First-principles data

Formula & Symmetry & System & Theory & Remark & Result \\
\hline
K2MnSnTe4 & I-42m & - & r²SCAN+rVV10 & - & formation energy -0.79 eV per atom \\
Ag3Al & I4/mmm & - & r²SCAN & - & shortest Ag–Ag bond length 2.85 angstrom; closest Ag–Al contact distance 2.85 angstrom \\
rhombohedral CaSbO3 & R3, No. 146 & - & r²SCAN & - & theoretical density 5.00 g/cm^3 \\
Rb2PdHg2Cl8 & C2/m & - & r²SCAN & doubtful & electron effective mass m* 1.85 m_0 \\
orthorhombic neptunium(III) sulfide & Pnma, No. 62 & - & r²SCAN & - & closest Np–S contact distance 2.83 angstrom \\
MnAl2I4Br4 & C2/m & - & r²SCAN+U+rVV10 & - & hole mass 17° off [10−1] 3.5 m_0; m*h,b 7.1 m_0; hole mass 23° off [101] 33 m_0 \\
triclinic Pd2CuBaF8 & P-1, No. 2 & - & r²SCAN & - & formation energy -2.16 eV per atom \\
rhombohedral SnMnNa2Cl6 & R3, No. 146 & - & HSE06 & - & size of the largest magnetic moment inside any manganese atomic sphere 4.49 μ_B \\
triclinic ordered Ba2.5Sr0.5Zn3Ga & P1, No. 1 & intermediate defect pair & HISS & - & electronic density of states near the Fermi level (within about 0.4 eV) 0.677 states/eV per atom \\
monoclinic CuSrBaO3 & C2/m, No. 12 & - & r²SCAN & - & stiffness coefficient c11 180 GPa; stiffness coefficient c12 72.4 GPa; stiffness coefficient c13 64.8 GPa; stiffness coefficient c22 175 GPa; stiffness coefficient c23 58.2 GPa; stiffness coefficient c33 150 GPa \\
CaMgSi3 & Pmn21 & - & PET-MAD-S 1.6 (machine-learned potential) & without LO-TO splitting & ω_max(Γ) 451 1/cm \\
cubic PdFe4Ti & F-43m, No. 216 & - & r²SCAN & - & net magnetization 1.54 μB/atom \\
In0.9375Ga0.0625As/GaSb heterostructure (substrate: GaSb(001)) & - & - & HSE06 + spin-orbit coupling & - & conduction band offset of GaSb with respect to In0.9375Ga0.0625As 0.885 eV; valence band offset of In0.9375Ga0.0625As with respect to GaSb -0.537 eV; calculated bandgap of In0.9375Ga0.0625As 0.241 eV; calculated bandgap of GaSb 0.589 eV \\
tetragonal AlCa3N3 & P4/mmm, No. 123 & -1% [001] uniaxial strain & PBEsol & - & electronic density of states near the Fermi level (within about 0.2 eV) 0.369 states/eV per atom; ΔE vs. the undeformed cell 0.590 meV atom⁻¹; σ_uniaxial (tensile > 0) -1.263 GPa \\
monoclinic C7H4INO4 & P2_1/c, No. 14 & - & r²SCAN+rVV10 & - & cell volume per atom 11.7 Å³/atom \\
amorphous LaAlO3 & - & F on O's site, mean over sites & HSE06 & this method failed its lab check; a learned potential made the glass; the carrier often lies away from the defect & E(+/0) - E_VBM 4.63 eV; donor ionization energy (+/0) 0.64 eV; acceptor ionization energy (0/-) 4.43 eV; E_CBM - E(0/-) 0.84 eV; E(+/-) - E_VBM 4.53 eV; E_CBM - E(+/-) 0.74 eV \\